compound; symmetry; method; unit cell volume (Z = 2) [Å³]
ScMoN₂; P6₃/mmc; DFT-r2SCAN; 83.52